Calculated properties

MgSe (P42/mnm)
functional: PBEsol
unit cell volume (Z = 4): 218.2 Å³

alpha-lithium aluminium oxide
functional: PBEsol
unit cell volume (hexagonal axes): 96.55 Å³
number of formula units Z: 3

Ir₅RhCo₁₀ (No. 21)
functional: r2SCAN
unit cell volume: 398.2 Å³
number of atoms in the cell: 32

CaVP₂Se₆ (No. 2)
functional: r2SCAN+rVV10
unit cell volume: 494.6 Å³
number of formula units Z: 2

SnSe₂ (stannic selenide) (No. 137)
functional: r2SCAN+rVV10
unit cell volume: 176.0 Å³
number of formula units Z: 2

LaFeB (No. 129)
functional: r2SCAN+rVV10
unit cell volume (6 atoms): 109.6 Å³
volume per atom: 18.27 Å³

Hf₂ZrGeO₈ (No. 121)
functional: PBEsol
unit cell volume (24 atoms): 257.0 Å³

VW₂Si₆ (No. 139)
functional: PET-MAD-S 1.6 (machine-learned potential)
unit cell volume: 234.0 Å³
number of atoms in the cell: 18

Pb₂STe (No. 166)
functional: PBE
unit cell volume (hexagonal axes): 371.9 Å³
number of atoms in the cell: 12

Mg₃MnNi₂ (No. 227)
functional: r2SCAN
unit cell volume (96 atoms): 1504 Å³

Lu₄TeS₅ (No. 6)
functional: HSE06
unit cell volume (10 atoms): 257.7 Å³

alpha-gallium(III) phosphate
functional: PBE
unit cell volume (18 atoms): 245.0 Å³
volume per atom: 13.61 Å³